DFT results

r2SCAN+U predicts that CeAc₂CoO₆ [P2₁/c] has a distance to the convex hull of 62 meV/atom and a ρ_calc of 8.26 g/cm³.

r2SCAN+U predicts that ZnCo₃O₇ [R3̄] has a mean atoms-in-molecules (AIM) charge on Zn of 1.41 e, a mean atoms-in-molecules (AIM) charge on Co of 1.68 e and a mean atoms-in-molecules (AIM) charge on O of -0.92 e.

r2SCAN predicts that CaMg₂Ag [P4/nmm] has a (ρλ)_max (worst transport axis) of 12.9 ×10⁻¹⁶ Ω m².

r2SCAN predicts that Ag2CO3 [P21/m] (+1.5% shear strain between [001] and [010]) has a wavenumber of the lowest-lying optical phonon at the Brillouin zone centre (negative if imaginary) of 16.39 cm-1.

r2SCAN predicts that Ag₂Zn₃ [I4/mmm] has an ε″ (interband, 0.5 eV) of 36, an ε″ (interband, 0.75 eV) of 28, an ε″ (interband, 1 eV) of 12, an ε″ (interband, 1.25 eV) of 8.9, an ε″ (interband, 1.5 eV) of 12 and an ε″ (interband, 2 eV) of 16.

r2SCAN predicts that In₉Ga₂Bi [P4/mmm] has a n(Ga 4p) per atom summed over filled states of 1.7, an E_F-referenced center of mass of the occupied Ga 4p partial DOS of -3.45 eV, a n(Bi 6s) per atom summed over filled states of 1.8, an E_F-referenced center of mass of the occupied Bi 6s partial DOS of -10.61 eV, a n(Bi 6p) per atom summed over filled states of 3.0 and an E_F-referenced center of mass of the occupied Bi 6p partial DOS of -2.88 eV.

r2SCAN with HSE06 band edges gives Ti₃In on an amorphous ZrO₂ substrate (remark: a learned potential made the glass; doubtful) a p-SBH of 4.08 eV.

r2SCAN predicts that NaGaIn₂F₆ [R3̄m] has a hole conductivity effective mass (directional harmonic mean) of 1.877 mₑ.

r2SCAN gives MnAu₄Al [C2/m] a density of states at the Fermi level of 0.25 per eV per atom.

r2SCAN shifted to the HSE06 gap gives La2CuRhO6 [R-3] a n(E ⊥ c) at 589 nm of 0.54 and a refractive index for 589 nm light polarised parallel to the c-axis of 0.43.

r2SCAN gives Ca₂Pd₂Ge [Fdd2] a magnetic moment of 0.00 μB/atom.

HSE06 gives SrMgZn₂Ge₂ [P3̄m1] (-0.8% equibiaxial strain in (0001)) a mean atomic volume of 20.9 Å³/atom.

PBEsol gives HfMnC [P6̄2m] an enthalpy of formation of -0.42 eV atom⁻¹.

PBEsol gives Sc₆Sn₂SiTe₃ [C2/m] (remark: doubtful: it relaxed to a cell whose proportions differ from the given one's by over 8%) an electronic density of states near the Fermi level (within about 0.4 eV) of 0.345 states/eV per atom, a modulus of rigidity (Hill average) of 33.26 GPa, an E_VRH of 85.73 GPa, a highest Γ-point phonon frequency of the simulation cell of 304.5 cm-1, a mixing enthalpy with respect to R3̄m Sc₂SiTe and R3̄m Sc₂SnTe of 6.606 meV/atom and a Poisson's ratio (Voigt–Reuss–Hill average) of 0.289.

r2SCAN shifted to the HSE06 gap predicts that Cs₂I₃O₈(IO₃) [P6₃] has a n(E ⊥ c) at 589 nm of 2.04 and a refractive index for 589 nm light polarised parallel to the c-axis of 1.94.

r2SCAN+rVV10 gives Li2Tl3InBr6 [C2/m] an effective hole mass parallel to b of 0.42 mₑ and a hole effective mass along the c axis of 0.43 mₑ.

PET-OMAD-S (machine-learned potential) predicts that K₄H₂ClBr [P2/m] (under 6 GPa) has a wavenumber of the lowest-lying optical phonon at the Brillouin zone centre (negative if imaginary) of 44.27 cm-1.

r2SCAN gives HfNbSi [P4/nmm] an abs(C_Q) for Nb of 15.8 MHz, a highest nuclear quadrupole resonance frequency of niobium of 2.63 MHz, a Si-site V_zz of -1.15 ×10²¹ V/m² and a Si quadrupolar asymmetry parameter η_Q of 0.00.

PBEsol gives AgCu₂Al [P4/mmm] a mean atomic volume of 13.5 Å³/atom.

r2SCAN with HSE06 band edges predicts that Wᵢ in Tb₃WO₆(BO₃) [P6₃] (remark: further charges may be stable) has an unpaired-spin count for q = +6 of 0.00, an unpaired-spin count for q = +5 of 1, an unpaired-spin count for q = +4 of 0.00, an unpaired-spin count for q = +3 of 1 and an unpaired-spin count for q = +1 of 1.

PBEsol gives BaS₃ [Aea2] (uniaxial strain ε = -2.4% along [010]) a wavenumber of the lowest-lying optical phonon at the Brillouin zone centre (negative if imaginary) of 44.63 cm-1.

r2SCAN gives PdCu6Zn2 [Immm] an enthalpy of formation of -0.09 eV atom⁻¹.

GAM gives Ta₄TiC₅ [Immm] (remark: doubtful: it includes the strain energy of another functional's geometry) an enthalpy of formation of -0.12 eV atom⁻¹.

r2SCAN predicts that Mg₇Al₂₂O₄₀ [Cm] has a Pugh's ratio B/G of 1.82, a longitudinal speed of sound of 9.88 km/s, a S-wave velocity V_S of 5.57 km/s, an average sound velocity of 6.20 km/s, a θ_Debye of 875 K and a lower limit of lattice thermal conductivity of 2.6 W/(m K).

r2SCAN predicts that the (100) NaCl-type CdS surface (terminated by CdS over CdS) has an E_surf of 0.37 J m⁻².

r2SCAN+rVV10 gives KTlS [P2₁/m] a K-site V_zz of -0.92 ×10²¹ V/m², a K quadrupolar asymmetry parameter η_Q of 0.58, an abs(C_Q) for K of 1.34 MHz, a highest nuclear quadrupole resonance frequency of potassium of 0.708 MHz, a Tl-site V_zz of -17.1 ×10²¹ V/m² and a Tl quadrupolar asymmetry parameter η_Q of 0.13.

r2SCAN gives La5Y3O12 [I212121] (at 300 K) a median heat-carrier MFP of 98 nm, a median phonon group velocity (heat-carrying modes) of 2.8 km/s and a median heat-carrier lifetime of 27 ps.

r2SCAN+rVV10 predicts that YZn(110) (Pm3̄m) grown on GaGeTe(0001) (R3̄m) has a minimum atom–atom distance between film and substrate of 2.73 angstrom and an interface dipole potential step ΔV of -0.300 eV.

PET-OMAD-S (machine-learned potential) predicts that Ga₅P₂As₂Sb [Imm2] has a modulus of rigidity (Hill average) of 37.11 GPa, an E_VRH of 93.67 GPa, a Poisson's ratio (Voigt–Reuss–Hill average) of 0.262, a calculated Vickers hardness (empirical relation) of 5.604 GPa, a speed of sound (longitudinal, polycrystalline) of 4.799 km/s and a polycrystalline shear wave velocity of 2.725 km/s.

PET-MAD-S 1.6 (machine-learned potential) predicts that TiAg₂ [P4/nmm] has a mean atomic volume of 17.2 Å³/atom.

HSE06 predicts that LiGe₃As₃ [C2/m] has a computed E_g (direct) of 1.73 eV.

r2SCAN predicts that the (101) Mn₈Rh surface [I4/mmm] has an E_vac − E_F of 3.68 eV.